Computed values

According to r²SCAN, Al2O2(O2) (P-1, No. 2) has a calculated least direct gap of 3.78 eV. At the r2SCAN+rVV10 level, C16H18Cl2O2Sn (P-1) shows an electrons per atom (filled shells, Sn 5s) of 1.1, a band centre from the valence band top (filled shells, Sn 5s) of -7.37 eV, an electrons per atom (filled shells, Sn 5p) of 1.2, a band centre from the valence band top (filled shells, Sn 5p) of -3.55 eV, an electrons per atom (filled shells, H 1s) of 0.7 and a band centre from the valence band top (filled shells, H 1s) of -5.49 eV. At the PET-OMAD-S (machine-learned potential) level, MgCd6S3Se4 (R3m, No. 160) shows a bulk modulus of 72 GPa. At the r2SCAN+rVV10 level, Sr2CeInS5 (strontium cerium indium sulfide) (Cmc21, No. 36) shows a nearest neighbours (In–S) of 2.41 Å, a nearest neighbours (Ce–S) of 2.79 Å and a nearest neighbours (Sr–S) of 3.04 Å. According to PBEsol+DMFT at 600 K with U = 4.9 eV, BaFeO2 (barium iron oxide) (P3121, No. 152) (u: 4.9, double counting: following, bands: pbesol, kelvin: 600) has a magnetic ions' share of the states at the poorer edge of the gap by DMFT, taken as 0 if there is no gap or a wide band sets it of 51 %. At the a hydrogen-like model (on r2SCAN+rVV10's band mass) level, the hydrogen interstitial in ZnBe4PoTe4 (R3m, No. 160) (remark: a hydrogen-like estimate) shows a defect's acceptor level, above the valence-band top of 0.08 eV and a defect's deepest level, from the nearer band edge of 0.08 eV. According to HSE06, Ge on Zr's site in amorphous ZrO2 (remark: this method failed its lab check; a learned potential made the glass) has a standard deviation over sites of the transition level above valence band (0/-1) of 0.18 eV, a standard deviation over sites of the transition level above valence band (-1/-2) of 0.45 eV and a standard deviation over sites of the transition level above valence band (0/-2) of 0.30 eV. At the r²SCAN level, Hf4C3N (R-3m, No. 166) shows a width of hyperbolic range of 0.00 eV and a mean interband ε2 from 800 to 2500 nm of 14. At the r²SCAN level, Mg7Ga5Sn intermetallic (Imm2, No. 44) shows a states at the Fermi level per eV per atom of its element (Ga 4s) of 0.12, a states at the Fermi level per eV per atom of its element (Ga 4p) of 0.42, a states at the Fermi level per eV per atom of its element (Sn 5s) of 0.077 and a states at the Fermi level per eV per atom of its element (Sn 5p) of 0.56. According to r2SCAN+rVV10, K3LaBi2S6 (potassium lanthanum bismuth sulfide) (C2/m, No. 12) has a calculated band gap of 2.7 eV. At the r2SCAN+rVV10 level, KAgZnCl5 (potassium silver zinc chloride) (C2/c, No. 15) shows a field gradient Vzz (Zn) of -3.07 ×10²¹ V/m², a field gradient's asymmetry (Zn) of 0.91, a quadrupole coupling size (Zn) of 9.06 MHz and a highest NQR line (Zn) of 2.43 MHz. According to r²SCAN, Sc2Rh4ZnAl (P4/mmm) has a field gradient Vzz (Al) of -0.11 ×10²¹ V/m², a field gradient's asymmetry (Al) of 0.00, a quadrupole coupling size (Al) of 0.395 MHz and a highest NQR line (Al) of 0.118 MHz. According to r2SCAN+U, orthorhombic erbium orthoferrite has an electron density of states mass of 3.4 m_e, an effective density of conduction states at 300 K of 1.6e+20 per cm³, a distance to the next conduction band of its spin of 0.00 eV, a hole mass of 3.2 m_e, a hole density of states mass of 4.5 m_e and an effective density of valence states at 300 K of 2.4e+20 per cm³. According to PBEsol, Ti2FePtNi4Pd4 (P1) has a volume of 13 Å³ per atom. According to GW (G₀W₀@r2SCAN), LaAuS2 (lanthanum gold sulfide) (Pnnm, No. 58) has a quasiparticle weight at valence top of 0.76 and a quasiparticle weight at conduction bottom of 0.80. According to r²SCAN, Ho2Mg3Ga6Al9 intermetallic (R-3m, No. 166) has a shear modulus of 43 GPa and a Young's modulus of 107 GPa. According to r2SCAN + SOC, hole carriers in YRh3Si2 (yttrium rhodium silicide) (Imma, No. 74) (remark: The undoped crystal's own electrons and holes change the coefficient by 10 μV/K or more up to 10²¹ per cm³ at 300 K, up to 10²¹ at 600 K and up to 10²¹ at 900 K, and the second set's often at heavier doping and lower temperature too. Those values hang on the overlap, and on giving electrons and holes the same relaxation time) has a Seebeck coefficient at 600 K (doping 1e+18 per cm³) of 14 μV/K, a Seebeck coefficient at 600 K (doping 1e+19 per cm³) of 14 μV/K, a Seebeck coefficient at 600 K (doping 1e+20 per cm³) of 14 μV/K and a Seebeck coefficient at 600 K (doping 1e+21 per cm³) of 15 μV/K. According to r2SCAN+rVV10 with HSE06 band edges, the hydrogen interstitial in trigonal hafnium molybdate (P-31c, No. 163) (Δμ at the growth limit of lowest defect ΔH_f) has a formation energy with Fermi level in mid gap of -0.17 eV. At the HSE06 level, Mn3Co intermetallic (Pmmn, No. 59) shows a volume of 10 Å³ per atom. According to r²SCAN, BaPtSn2 (Cmcm) has a unscreened plasma energy of free electrons of 4.01 eV, a least unscreened plasma energy over polarisations of 2.86 eV, a lowest plasmon of 11.50 eV, a sunlight absorbed by an opaque piece of 50 %, a daylight through a 10 nm film of 32 % and a width of hyperbolic range of 0.00 eV. According to r²SCAN, IrGa on diamond(001) has an interface energy of 3.68 J/m². According to r²SCAN, amorphous Fe55B30Ta15 (remark: a learned potential made the glass) has a density of 9.500 g/cm³ and a formation energy of -0.069 eV/atom. At the r²SCAN level, Hf5Nb13Sn8C12 (hafnium niobium tin carbide) (P2/m, No. 10) shows a mean surface energy of the equilibrium shape of 0.82 J/m², a share of the equilibrium shape on its main form of face of 67 %, a flatness of the equilibrium shape of 3.78, an elongation of the equilibrium shape of 1.03, a sphericity of the equilibrium shape of 0.66 and a formation energy of a 5 nm particle of -0.461 eV per atom. At the r2SCAN+rVV10 level, BaCuTe2Se4 (I-42m) shows a width of hyperbolic range of 0.21 eV and a mean interband ε2 from 800 to 2500 nm of 19.